Simulation summary

Crystal  Space group  System  Method  Remark  Result
ScGeTe  P4/nmm  (100) surface, 9.6 Å film  GGA-PBEsol  -  theoretical Eg 0.0 eV
tetragonal strontium manganese arsenide SrMn2As2  I4/mmm, No. 139  H(i)  r²SCAN  -  binding energy of an extra hydrogen atom to the host lattice -0.82 eV; effective volume of one added hydrogen atom 1.0 Å^3; change in total magnetization of the cell upon insertion of one H atom 1 Bohr magnetons
hexagonal zinc indium gallium oxide Zn2InGaO5  P63/mmc, No. 194  (10-10) face  r²SCAN  -  surface ionization potential (IP) 6.3 eV
GdSi on β-Ga2O3(001)  -  -  r2SCAN with HSE06 band edges  this method failed its lab check; 4f levels left out  Ec − EF at the interface -0.31 eV; EF − Ev at the interface 4.50 eV